We ran r2SCAN on HfCo6Si4 [P-6m2] and found that its unit-cell volume (Z = 1) is 127.3 Å³.

We ran PBE on InAlB4N6 [Cm] and found that its cell volume (24 atoms) is 241.4 Å³.

When Mg2Hf3O8 [P63mc] is calculated with SevenNet-l3i5 (machine-learned potential), the volume of the conventional unit cell (26 atoms) is 328.8 Å³.

We ran r2SCAN on Y6SiSe2S3 [C2/m] and found that its unit cell volume is 546.7 Å³, its number of formula units Z is 2 and its volume per atom is 22.78 Å³.

When BiInCu [P6_3mc] is calculated with r2SCAN+rVV10, the unit cell volume (6 atoms) is 140.5 Å³.

When CsKS3 [Cmc21] is calculated with SevenNet-l3i5 (machine-learned potential), the unit cell volume (Z = 4) is 650.6 Å³.

When h-BN is calculated with LDA, the cell volume (4 atoms) is 34.94 Å³ and the volume per atom is 8.735 Å³.

We ran r2SCAN0 on HfScYMgO6 [R3] and found that its unit cell volume (hexagonal axes, 30 atoms) is 360.0 Å³ and its volume per atom is 12.00 Å³.

When Zn2Ir2La [P4/mmm] is calculated with r2SCAN, the volume of the conventional unit cell is 94.55 Å³ and the number of formula units Z is 1.

When SnPbS2 [R-3m] is calculated with r2SCAN, the unit cell volume (hexagonal axes, Z = 3) is 307.4 Å³.

We ran HSE06 on AlCsC2O6 [P-1] and found that its volume of the unit cell (10 atoms) is 132.2 Å³.

When GdYV2O8 [I-4m2] is calculated with MACE-MPA-0 (machine-learned potential), the volume of the conventional unit cell (Z = 2) is 339.1 Å³.

When Au2Cu2InSn [I4mm] is calculated with PBE, the unit-cell volume (Z = 2) is 224.0 Å³.

We ran r2SCAN on Ca4SiO2 [Cmmm] and found that its unit cell volume is 299.7 Å³ and its number of formula units Z is 2.

When Heusler FeCo2Ge is calculated with HSEsol, the volume of the unit cell (16 atoms) is 181.2 Å³.

When In4AgRh3 [Im-3m] is calculated with r2SCAN+rVV10, the unit cell volume is 270.2 Å³ and the number of atoms in the cell is 16.

We ran PET-OMat-S+D3(BJ) (machine-learned potential) on GaSb3S3Te3 [Pm] and found that its unit cell volume (Z = 1) is 265.2 Å³.

We ran r2SCAN+U on Ti2CeSr2O7 [I4/mmm] and found that its conventional cell volume (24 atoms) is 313.2 Å³.

We ran PBEsol on Li5PS [P4/mmm] and found that its unit-cell volume is 97.06 Å³, its number of formula units Z is 1 and its volume per atom is 13.87 Å³.

We ran SevenNet-l3i5 (machine-learned potential) on NbCuO3 [C2/m] and found that its unit-cell volume is 591.6 Å³, its number of formula units Z is 8 and its volume per atom is 14.79 Å³.

When CoP3 [Im-3] is calculated with LAK, the volume of the unit cell (Z = 8) is 470.4 Å³.

We ran PBE on HfZrO4 [P21/m] and found that its unit cell volume (12 atoms) is 136.8 Å³ and its volume per atom is 11.40 Å³.

When NiRh2ZnC [P4/mmm] is calculated with HISS, the unit cell volume is 58.59 Å³ and the number of atoms in the cell is 5.

When ordered Mg0.5Zn0.5Cl2 [Pc] is calculated with LDA, the volume of the conventional unit cell (12 atoms) is 276.4 Å³.